DFT-r2SCAN run on FeZn2 in Cmcm, No. 63 finished: maximum on-site magnetic moment = 2.73 μ_B, spontaneous magnetization = 0.76 T, magnitude of the spin polarisation P at the Fermi energy = 10 %, magnetic energy difference ΔE = E_other − EFM (lowest-energy other order) = 13 meV per magnetic atom
DFT-r2SCAN run on Cu2RhO2F in P63/mmc finished: maximum on-site magnetic moment = 0.25 μ_B, spontaneous magnetization = 0.01 T, magnitude of the spin polarisation P at the Fermi energy = 27 %, magnetic energy difference ΔE = E_other − EFM (lowest-energy other order) = 6 meV per magnetic atom
DFT-r2SCAN run on Al31HfO48 in R3, No. 146 (remark: the magnetic order is undecided) finished: maximum on-site magnetic moment = 0.26 μ_B, spontaneous magnetization = 0.02 T
DFT-r2SCAN run on La2AlCrO6 in P2_1/c, No. 14 finished: maximum on-site magnetic moment = 2.30 μ_B, spontaneous magnetization = 0.00 T, magnetic energy difference ΔE = E_other − EFM (lowest-energy other order) = -61 meV per magnetic atom
DFT-r2SCAN run on MgFe9Ga2 in P-3m1, No. 164 finished: maximum on-site magnetic moment = 2.66 μ_B, spontaneous magnetization = 1.76 T, magnitude of the spin polarisation P at the Fermi energy = 49 %, magnetic energy difference ΔE = E_other − EFM (lowest-energy other order) = 130 meV per magnetic atom
DFT-r2SCAN run on CaMnTiN3 in C2/m, No. 12 finished: maximum on-site magnetic moment = 2.96 μ_B, magnetic energy difference ΔE = E_other − EFM (lowest-energy other order) = -145 meV per magnetic atom
DFT-r2SCAN run on Y6Mg22Zr in R3m, No. 160 (remark: the magnetic order is undecided) finished: maximum on-site magnetic moment = 0.51 μ_B, spontaneous magnetization = 0.03 T, magnitude of the spin polarisation P at the Fermi energy = 0.00 %
DFT-HSE06 run on CrWO4 in P-1 finished: maximum on-site magnetic moment = 2.40 μ_B, spontaneous magnetization = 0.00 T, magnetic energy difference ΔE = E_other − EFM (lowest-energy other order) = -33 meV per magnetic atom
r2SCAN+U run on ZnNi2GeO5 in C2 finished: maximum on-site magnetic moment = 1.69 μ_B, spontaneous magnetization = 0.00 T, magnetic energy difference ΔE = E_other − EFM (lowest-energy other order) = -51 meV per magnetic atom
r2SCAN+U+rVV10 run on NiAsO3 in P1, No. 1 finished: maximum on-site magnetic moment = 1.70 μ_B, spontaneous magnetization = 0.00 T, magnetic energy difference ΔE = E_other − EFM (lowest-energy other order) = -8 meV per magnetic atom
DFT-r2SCAN run on CeAlSi2 in P-3m1, No. 164 (remark: the magnetic order is undecided) finished: maximum on-site magnetic moment = 0.90 μ_B, spontaneous magnetization = 0.14 T, magnitude of the spin polarisation P at the Fermi energy = 25 %, magnetic energy difference ΔE = E_other − EFM (lowest-energy other order) = 0.0 meV per magnetic atom
DFT-r2SCAN run on AcFe4Al8 in I4/mmm, No. 139 finished: maximum on-site magnetic moment = 2.30 μ_B, spontaneous magnetization = 0.00 T, magnitude of the spin polarisation P at the Fermi energy = 0.00 %, magnetic energy difference ΔE = E_other − EFM (lowest-energy other order) = -14 meV per magnetic atom
r2SCAN+U run on Ni2Cr2Ge2O9 in P-3c1 finished: maximum on-site magnetic moment = 2.30 μ_B, spontaneous magnetization = 0.00 T, magnetic energy difference ΔE = E_other − EFM (lowest-energy other order) = -86.7 meV per magnetic atom
DFT-r2SCAN run on Sn4C in P2_1/m, No. 11 finished: maximum on-site magnetic moment = 0.10 μ_B, spontaneous magnetization = 0.00 T, magnitude of the spin polarisation P at the Fermi energy = 6 %
r2SCAN+U run on GdYV2O8 in I-4m2, No. 119 (remark: the magnetic order is undecided) finished: maximum on-site magnetic moment = 6.87 μ_B, spontaneous magnetization = 0.50 T, magnetic energy difference ΔE = E_other − EFM (lowest-energy other order) = 0.0 meV per magnetic atom
r2SCAN+rVV10 run on TcClF3 in P2_1, No. 4 finished: maximum on-site magnetic moment = 1.49 μ_B, spontaneous magnetization = 0.00 T, magnetic energy difference ΔE = E_other − EFM (lowest-energy other order) = -49 meV per magnetic atom